## Ca2Pd3Al9 (space group Cmcm, orthorhombic)
r²SCAN results
mean Bader atomic volume of calcium: 13.2 Å³
mean Bader atomic volume of palladium: 32.8 Å³
mean Bader atomic volume of aluminum: 12.8 Å³

## Ti2CN (space group Cmc2_1, orthorhombic)
OFR2 results
average volume per atom: 10.2 Å3/atom

## GdNiGe2 (space group Cmcm, orthorhombic)
r²SCAN results
electric field gradient (EFG) V_zz at gadolinium nuclei: 5.17 ×10²¹ V/m²
electric field gradient asymmetry η at the gadolinium nucleus: 0.43
magnitude of C_Q(Gd): 159 MHz
highest-frequency Gd NQR line: 81.7 MHz
electric field gradient (EFG) V_zz at nickel nuclei: -1.08 ×10²¹ V/m²
electric field gradient asymmetry η at the nickel nucleus: 0.48

## Cd4ZnO5 (space group I4, tetragonal)
r²SCAN results
hole effective mass in the ab plane: 0.89 m_0
m_h* (∥ c): 2.4 m_0